compound; symmetry; theory; remark; result
Ga₃PdSr; Cmcm; r2SCAN; -; "cell volume V 403.0 Å³; number of atoms in the cell 20"
EuOHCl; P6₃mc; r2SCAN; -; "cell volume V 143.9 Å³; number of formula units Z 2; volume per atom 17.99 Å³"
NiCuAs2; P-3m1; HSE06; -; "cell volume V 60.47 Å³; number of formula units Z 1; volume per atom 15.12 Å³"
Bi₂PtSc₄; I4/mcm; r2SCAN; -; "cell volume V 688.8 Å³; number of formula units Z 4; volume per atom 24.60 Å³"
BN; P6̄m2; r2SCAN; -; "cell volume V 20.34 Å³; number of formula units Z 1"
Al₁₂Ni; Im3̄; MACE-MPA-0 (machine-learned potential); -; cell volume V (Z = 2) 419.8 Å³
AlTlHg₂Cl₄; Cm; PET-OMat-S (machine-learned potential); doubtful: it relaxed to a cell whose proportions differ from the given one's by over 8%; "cell volume V 609.8 Å³; number of atoms in the cell 16"
ScSb₃Se₂Te₄; Pm; PET-OMat-S+D3(BJ) (machine-learned potential); -; cell volume V (10 atoms) 291.4 Å³